LDA run on hexagonal RuB (ruthenium monoboride) (#194) finished: DOS within ~0.2 eV of E_F = 0.817 states/eV per atom, average Fermi velocity = 3.661 10⁵ m/s
r2SCAN run on rhombohedral Mg3O6Se (#148), at T = 300 K finished: wavenumber below which modes carry 50% of the heat in a polycrystal with 100 nm grains = 121 cm-1, wavenumber below which modes carry 90% of the heat in a polycrystal with 100 nm grains = 223 cm-1
r2SCAN+U run on AgZnCrF6 (P-31c) finished: 4d orbital population per Ag atom (occupied states) = 10, centre of gravity of the occupied Ag 4d states with respect to the top of the valence band = -0.65 eV, 3d orbital population per Zn atom (occupied states) = 10, centre of gravity of the occupied Zn 3d states with respect to the top of the valence band = -4.74 eV, 3d orbital population per Cr atom (occupied states) = 3.9, centre of gravity of the occupied Cr 3d states with respect to the top of the valence band = -2.76 eV
r2SCAN run on hexagonal RhSi3Y2 (#194) finished: ρ_a(300 K) = 34 uOhm cm, resistivity parallel to c at 300 K = 39 uOhm cm
r2SCAN+rVV10 run on monoclinic Nb2Se3(10-1) deposited on rhombohedral Bi2Se3(0001) finished: shortest interatomic distance across the interface = 3.24 Å, dipole potential step across the interface = -0.05 eV
r2SCAN+rVV10 run on C2Cl6 (Pnma) finished: nearest-neighbour C–C distance = 1.58 Å, nearest-neighbour bond length d(C–Cl) = 1.77 Å
r2SCAN run on TiO2, Si migration by the interstitial mechanism, anatase, charge +4 (remark: this method missed its lab check) finished: 3D migration barrier = 1.72 eV
HSE06 run on Cs2LiLaAt6 (Fm-3m) finished: theoretical energy gap = 3.58 eV